First-principles data

We ran r2SCAN+rVV10 on K2PbZn2S4 in C2/m and found that its band center ε_3d − E$_{VBM}$ of occupied Zn states is -6.96 eV, its 3p orbital population per S atom (occupied states) is 5.1 and its band center ε_3p − E$_{VBM}$ of occupied S states is -2.58 eV. When Ba3 Pt4 Zn7 in C2/m is calculated with r2SCAN meta-GGA, the ε″ (interband, 3 eV) is 7.7 and the ε″ (interband, 5 eV) is 4.4. When Ag1 Al2 Cu3 in C2/c is calculated with r2SCAN meta-GGA, the real permittivity ε′ at 633 nm is -9.1 and the imaginary permittivity ε″ at 633 nm is 19. We ran r2SCAN+rVV10 on La3 P2 Sb1 in Immm and found that its plasma energy is 0.81 eV, its square root of the mean-square Fermi velocity is 3.73 ×10⁵ m/s, its product of resistivity and mean free path is 295 ×10⁻¹⁶ Ω m², its lowest free-carrier plasma energy is 0.74 eV, its highest plasma frequency ω$_{p}$ in any direction is 0.88 eV and its resistivity scaling figure of merit ρλ for the best axis is 253 ×10⁻¹⁶ Ω m². When F6 Mg1 Zn2 in P$\bar{3}$1m (under 16 GPa) is calculated with r2SCAN meta-GGA, the volume per atom is 9.9 Å³/atom. We ran HSE06 hybrid DFT on F2 Na1 Se2 V1 in P2$_{1}$ and found that its computed E$_{g}$ is 0.00 eV. When Cr19 S30 in P$\bar{1}$ is calculated with r2SCAN meta-GGA, the Cr–S nearest-neighbor distance is 2.31 Å. When p-type conduction in ordered ZnSe$_{0.75}$S$_{0.25}$ in P$\bar{4}$3m is calculated with HSE06 with spin–orbit coupling, the Seebeck coefficient (1e+18 cm⁻³ doping, 300 K) is 502 μV/K, the Seebeck coefficient (1e+19 cm⁻³ doping, 300 K) is 307 μV/K, the Seebeck coefficient (1e+20 cm⁻³ doping, 300 K) is 135 μV/K and the Seebeck coefficient (1e+21 cm⁻³ doping, 300 K) is 47 μV/K. When the C3 Sc4(100) surface in I$\bar{4}$3d is calculated with r2SCAN+rVV10, the E$_{surf}$ is 2.10 J/m². When Ba2 Np1 O6 Ti1 in Fm$\bar{3}$m is calculated with r2SCAN+U, the energy above hull (E$_{hull}$) is 13 meV atom⁻¹ and the D$_{calc}$ is 7.31 g/cm3. When the junction between β-Ga$_{2}$O$_{3}$ and β-AlIn$_{0.25}$Ga$_{0.75}$O$_{3}$, strained to β-AlIn$_{0.25}$Ga$_{0.75}$O$_{3}$ (010) is calculated with a dielectric-dependent hybrid with spin–orbit coupling, the CBM of β-AlIn$_{0.25}$Ga$_{0.75}$O$_{3}$ relative to β-Ga$_{2}$O$_{3}$ is 0.622 eV, the computed band gap of β-Ga$_{2}$O$_{3}$ is 5.113 eV and the computed band gap of β-AlIn$_{0.25}$Ga$_{0.75}$O$_{3}$ is 5.796 eV. When C$_{10}$H$_{16}$N$_{2}$O$_{4}$ in P2$_{1}$ is calculated with r2SCAN+rVV10, the m$_{e}$* is 7.90 m₀. We ran r2SCAN meta-GGA on Ba2 Ge1 N2 in Cmce and found that its partial DOS of Ba 5d states at E$_{F}$ per eV and Ba atom is 0.050, its partial DOS of Ge 4s states at E$_{F}$ per eV and Ge atom is 0.025, its partial DOS of Ge 4p states at E$_{F}$ per eV and Ge atom is 0.069 and its partial DOS of N 2p states at E$_{F}$ per eV and N atom is 0.075. We ran r2SCAN+rVV10 on Ag2 Be1 Sn1 Te4 in I$\bar{4}$2m and found that its shear modulus is 16 GPa and its Young's modulus of elasticity is 44 GPa. When ordered InTe$_{0.5}$Se$_{0.5}$ in P$\bar{6}$m2 is calculated with HSE06 hybrid DFT, the computed min. direct gap is 0.70 eV, the bandgap calculated with spin–orbit coupling (SOC) is 0.58 eV and the computed smallest same-k valence-to-conduction gap with SOC is 0.58 eV. We ran r2SCAN+rVV10 on Li4Ba2InBi3 in P-4m2 and found that its total DOS at the Fermi energy calculated with SOC is 0.42 per eV per atom.